compound	symmetry	system	functional	remark	result
Mg₂CdZnO₄	P-4m2, #115	+1% uniaxial strain along [001]	PBEsol	-	lowest zone-center optical phonon frequency (negative if imaginary) 75.18 cm^-1
YFI₂	P6₃/mmc, #194	-1.5% biaxial strain in the (11-20) plane	HSE06+D3	-	lowest zone-center optical phonon frequency (negative if imaginary) 12.99 cm^-1
HfPdZn2	F-43m	-	WC	-	lowest zone-center optical phonon frequency (negative if imaginary) 143.2 cm^-1
K₂Li₂ZrTe₄	C222, #21	-	PET-OMat-S+D3(BJ) (machine-learned potential)	-	lowest zone-center optical phonon frequency (negative if imaginary) 31.15 cm^-1
Na₂Tl₃Br₅	C2/m, #12	-	MACE-MPA-0 (machine-learned potential)	-	lowest zone-center optical phonon frequency (negative if imaginary) 26.32 cm^-1
HfV₂SiC₄	P3m1, #156	on the lattice of HfCr2SiC4	PBEsol	-	lowest zone-center optical phonon frequency (negative if imaginary) 84.75 cm^-1
Sn₃Ge₂S₁₀	P-3m1, #164	-	rVV10	-	lowest zone-center optical phonon frequency (negative if imaginary) 16.52 cm^-1
Ga₅PAsSb₃	R3m, #160	-1.6% biaxial strain in the (10-10) plane	r²SCAN	-	lowest zone-center optical phonon frequency (negative if imaginary) 36.65 cm^-1
HfTe₂	P6₃mc, #186	-	r²SCAN+rVV10	-	lowest zone-center optical phonon frequency (negative if imaginary) 16.27 cm^-1
bulk Janus 3R-MoSSe	-	at 2 GPa	r²SCAN+D3(BJ)	-	lowest zone-center optical phonon frequency (negative if imaginary) 213.5 cm^-1
CaAu2As2	I4/mmm	-	MACE-MPA-0 (machine-learned potential)	doubtful: it relaxed to a cell whose proportions differ from the given one's by over 8%	lowest zone-center optical phonon frequency (negative if imaginary) -30.69 cm^-1
Sr₄Au₄As₃P	Imm2, #44	-1.5% biaxial strain in the (001) plane	r²SCAN	-	lowest zone-center optical phonon frequency (negative if imaginary) 27.54 cm^-1
K₂SnH₆	Fm-3m, #225	-	HSE06	-	lowest zone-center optical phonon frequency (negative if imaginary) 99.21 cm^-1
RhAl₃S₆	R-3, #148	+0.8% uniaxial strain along [0001]	PBEsol	-	lowest zone-center optical phonon frequency (negative if imaginary) 143.4 cm^-1
CaMnWO₆	P312, #149	-	PBEsol	-	lowest zone-center optical phonon frequency (negative if imaginary) 81.81 cm^-1
Zr₃Cu₂NiGa₃	P-62m, #189	-	PET-OMat-S (machine-learned potential)	-	lowest zone-center optical phonon frequency (negative if imaginary) 125.1 cm^-1
trigonal Se	P3₁21, #152	+1.5% uniaxial strain along [1-100], other dimensions held	HSE06+D3	-	lowest zone-center optical phonon frequency (negative if imaginary) 84.10 cm^-1
Cu₄TiTe₄	I-42m, #121	-	PET-OMAD-S (machine-learned potential)	-	lowest zone-center optical phonon frequency (negative if imaginary) 55.78 cm^-1
TiNi5	C2/m	-	MEAM (force field)	-	lowest zone-center optical phonon frequency (negative if imaginary) 155.6 cm^-1
Ga₂SeTe₂	Cc, #9	-	PBEsol	-	lowest zone-center optical phonon frequency (negative if imaginary) 36.52 cm^-1
In2S2Se	I41md	-	PET-MAD-S 1.6 (machine-learned potential)	-	lowest zone-center optical phonon frequency (negative if imaginary) 35.99 cm^-1; average lattice thermal conductivity at 300 K 1.236 W m⁻¹ K⁻¹; lattice thermal conductivity perpendicular to the c axis at 300 K 1.260 W m⁻¹ K⁻¹; c-axis κ_lat at 300 K 1.188 W m⁻¹ K⁻¹; mean phonon thermal conductivity κph at 300 K, excluding phonon-isotope scattering 1.241 W m⁻¹ K⁻¹
SrAl2O4	Pnma	-	r²SCAN	-	lowest zone-center optical phonon frequency (negative if imaginary) 102.1 cm^-1
RaAl₂Br₆	R3, #146	on the lattice of RaGa2Br6	rVV10	-	lowest zone-center optical phonon frequency (negative if imaginary) 26.38 cm^-1
FrRuF₆	R-3, #148	-	HISS	-	lowest zone-center optical phonon frequency (negative if imaginary) 16.77 cm^-1